Compound  Space group  Theory  Remark  Result
tetragonal BaSrTi2O6  I4mm, tetragonal  DFT (PBE)  doubtful: the cell's symmetry or starting geometry may have kept it from a lower structure  cell volume (20 atoms) 257.5 Å³
tetragonal ScZr2NbO8  I-4, tetragonal  SevenNet-0+D3(BJ) (machine-learned potential)  -  conventional cell volume (Z = 2) 269.7 Å³
Cd3MgSTe3  R3m  PET-OMAD-S (machine-learned potential)  -  unit cell volume (hexagonal axes) 754.4 Å³; number of formula units Z 3
MoGe2  Fddd  MS2  doubtful: it relaxed to a cell whose proportions differ from the given one's by over 8%  cell volume V (Z = 8) 356.2 Å³
monoclinic Ta3TiC4  C2/m, monoclinic  DFT (PBE)  -  conventional cell volume 175.9 Å³; number of atoms in the cell 16
SnSe2  R-3m  HSE06+D3  -  unit cell volume (hexagonal axes) 226.9 Å³; number of atoms in the cell 9; volume per atom 25.21 Å³
Cd2Zn2S3Te  Pmm2  DFT (PBE)  -  unit cell volume 201.8 Å³; number of formula units Z 1; volume per atom 25.22 Å³
monoclinic MgCd3Se4  Cm, monoclinic  DFT (PBEsol)  -  cell volume 443.5 Å³; number of formula units Z 2
hexagonal IrZn  P63/mmc, hexagonal  DFT (r2SCAN)  -  unit cell volume (8 atoms) 110.8 Å³
tetragonal CaPt3Ga4  P4/mmm, tetragonal  DFT (r2SCAN)  -  conventional cell volume (Z = 1) 147.5 Å³
monoclinic Cu2ZnSnS4  C2, monoclinic  PET-OMat-S (machine-learned potential)  -  cell volume V (16 atoms) 325.5 Å³
monoclinic HfSiN2O  Cm, monoclinic  DFT (PBE)  -  unit-cell volume 290.2 Å³; number of atoms in the cell 20
Ag2LiSbTe4  I-42m  HSEsol  -  volume of the conventional unit cell 513.3 Å³; number of formula units Z 2
orthorhombic CaMgN12  F222, orthorhombic  DFT (r2SCAN)  -  unit-cell volume (56 atoms) 675.9 Å³; volume per atom 12.07 Å³
monoclinic MnVSe3F  C2/m, monoclinic  r2SCAN+rVV10  -  unit cell volume 916.3 Å³; number of atoms in the cell 48; volume per atom 19.09 Å³
trigonal MgZnO2  P3m1, trigonal  rSCAN  -  cell volume V 94.24 Å³; number of atoms in the cell 8; volume per atom 11.78 Å³